Compound, Space group, Case, Method, Remark, Electronic heat capacity coefficient γ [mJ/(mol K²)]
Re2V2W, R-3m, -, PBEsol+DMFT, -, 6.200
AuCo2Hf2, P4/mbm, -, PBEsol+DMFT, -, 14.380
N5Nb3V, Cm, -, PBEsol+DMFT, -, 12.042
AgInSnTi, Pmmm, -, PBEsol+DMFT, -, 5.988
CrCu5, P4/mmm, -, PBEsol+DMFT, not the ground state, 12.906
CoNi2Cu2, Imm2, -, PBEsol+DMFT, -, 94.50
MoN2Zr, P4/mmm, -, PBEsol+DMFT, -, 8.224
Co5MgZr4, P4/mmm, cell parameters taken from MgTi4Co5, PBEsol+DMFT, -, 27.30
ScNbCo4, F-43m, "+2% biaxial strain in the (110) plane, other dimensions held", PBEsol+DMFT, -, 27.084
Co2MoRu3, P-6m2, -, PBEsol+DMFT, -, 39.624
V5Te4, I4/m, +2.25% shear strain between [001] and [110], PBEsol+DMFT, -, 32.265
CrC2, P6/mmm, on the lattice of CrB2, PBEsol+DMFT, -, 23.091
Ti5VSn2O2, Amm2, -, PBEsol+DMFT, -, 23.19
FeAl (iron monoaluminide), Pnma, -, PBEsol+DMFT, -, 27.84
TaRu5Si4, P4/mmm, -, PBEsol+DMFT, -, 8.58
HfTe6VZr, Cm, -, PBEsol+DMFT, -, 62.028